1. pyrite-type GeO₂: MACE-MPA-0 (machine-learned potential) unit cell volume 108.5 Å³, number of formula units Z 4
2. Ag₄PtSc₅ in P4/mmm: MS1 unit cell volume 195.0 Å³, number of formula units Z 1, volume per atom 19.50 Å³
3. CrK₄Se₂Cl₃ in P3m1: r²SCAN+rVV10 unit cell volume 529.4 Å³, number of atoms in the cell 20, volume per atom 26.47 Å³
4. B4N2PAs in P3m1: PET-MAD-S 1.6 (machine-learned potential) unit cell volume (Z = 1) 74.20 Å³, volume per atom 9.274 Å³